Computed values

PET-MAD-S 1.6 (machine-learned potential) gives rhombohedral V$_3$Sb$_2$ in R$\bar{3}$m a volume of the conventional unit cell (hexagonal axes, 30 atoms) of 533.1 Å³.

DFT-r2SCAN gives tetragonal LaTeCl in P4/nmm a volume of the conventional unit cell of 172.6 Å³, a number of atoms in the cell of 6 and a volume per atom of 28.77 Å³.

DFT-PBEsol predicts that cubic IrSrPb$_2$O$_6$ in Fm$\bar{3}$m has a volume of the conventional unit cell of 594.6 Å³ and a number of atoms in the cell of 40.

DFT-PBEsol gives EuGe2-type BaSi$_2$ a volume of the conventional unit cell of 73.31 Å³ and a number of formula units Z of 1.

DFT (LDA) gives orthorhombic ReMoW$_2$S$_8$ in Pmm2 a volume of the conventional unit cell of 201.9 Å³, a number of formula units Z of 1 and a volume per atom of 16.82 Å³.

HSE12s predicts that monoclinic Al$_2$Fe$_2$La$_2$C in C2/m has a volume of the conventional unit cell (Z = 2) of 267.2 Å³ and a volume per atom of 19.09 Å³.

PET-MAD-S 1.6+D3(BJ) (machine-learned potential) predicts that triclinic C$_{12}$H$_4$F$_4$Cl$_2$O$_2$ in P$\bar{1}$ has a volume of the conventional unit cell (Z = 1) of 298.9 Å³.

DFT-PBEsol gives tetragonal RuNbZr in I4mm a volume of the conventional unit cell of 103.7 Å³ and a number of atoms in the cell of 6.